Calculated properties

| crystal | space group | method | result |
|---|---|---|---|
| La6GaSn2 | P-62m | r2SCAN | theoretical energy band gap 0.00 eV |
| AuGaCr4S8 | F-43m | r2SCAN | mean combined spin moment of each Cr atom and the polarization it induces 3 Bohr magnetons |